1. beryllium selenate (BeSeO₄) [C222₁, No. 20]: r2SCAN+rVV10 max. principal κL (300 K, BTE, r2SCAN) 8.20 W m-1 K-1
2. InSnTaO₆ [P4₂nm, No. 102], temperature: 300: r²SCAN max. principal κL (300 K, BTE, r2SCAN) 17.26 W m-1 K-1, isotopically pure average lattice thermal conductivity at 300 K (r2SCAN, BTE) 16.83 W m-1 K-1, r2SCAN BTE 4ph share of heat-carrying phonon scattering at T = 300 K 4.3 %, Λ50 at 300 K (phonon BTE, r2SCAN) 64.0 nm, a-axis lattice thermal conductivity at 300 K (r2SCAN, phonon BTE) 16.42 W m-1 K-1, lattice thermal conductivity along the b axis at 300 K (BTE, r2SCAN) 16.42 W m-1 K-1
3. AuScO₂ [R3̄m, No. 166]: r²SCAN max. principal κL (300 K, BTE, r2SCAN) 20.49 W m-1 K-1, r2SCAN isotope effect P = (κ_pure − κ_nat)/κ_nat on the lattice thermal conductivity at 300 K 0.04 %
4. Li₅YS₄ [Immm, No. 71]: r2SCAN+rVV10 max. principal κL (300 K, BTE, r2SCAN) 7.16 W m-1 K-1
5. AgCu₂VSe₄ [P4̄2m, No. 111], temperature: 300: r²SCAN max. principal κL (300 K, BTE, r2SCAN) 3.99 W m-1 K-1, isotopically pure average lattice thermal conductivity at 300 K (r2SCAN, BTE) 3.53 W m-1 K-1, r2SCAN BTE 4ph share of heat-carrying phonon scattering at T = 300 K 18.6 %, Λ50 at 300 K (phonon BTE, r2SCAN) 101.1 nm, a-axis lattice thermal conductivity at 300 K (r2SCAN, phonon BTE) 3.99 W m-1 K-1, lattice thermal conductivity along the b axis at 300 K (BTE, r2SCAN) 3.99 W m-1 K-1
6. Mg₂Cd₂TeSe₃ [C2, No. 5]: r2SCAN+rVV10 max. principal κL (300 K, BTE, r2SCAN) 4.63 W m-1 K-1
7. Ra₄Bi₂O [I4mm, No. 107]: r2SCAN+rVV10 max. principal κL (300 K, BTE, r2SCAN) 1.07 W m-1 K-1
8. parsonsite (Pb₂UO₂(PO₄)₂): r²SCAN max. principal κL (300 K, BTE, r2SCAN) 1.29 W m-1 K-1
9. lithium aluminum disulfide (LiAlS₂) [I4̄2d, No. 122], temperature: 300: r²SCAN max. principal κL (300 K, BTE, r2SCAN) 25.49 W m-1 K-1, isotopically pure average lattice thermal conductivity at 300 K (r2SCAN, BTE) 21.30 W m-1 K-1, r2SCAN BTE 4ph share of heat-carrying phonon scattering at T = 300 K 11.2 %, Λ50 at 300 K (phonon BTE, r2SCAN) 118.8 nm, a-axis lattice thermal conductivity at 300 K (r2SCAN, phonon BTE) 18.71 W m-1 K-1, lattice thermal conductivity along the b axis at 300 K (BTE, r2SCAN) 18.71 W m-1 K-1
10. FeSi4P4 [P1]: r²SCAN max. principal κL (300 K, BTE, r2SCAN) 48.70 W m-1 K-1
11. Cd2SnGeP4 [I-4]: r2SCAN+rVV10 max. principal κL (300 K, BTE, r2SCAN) 13.74 W m-1 K-1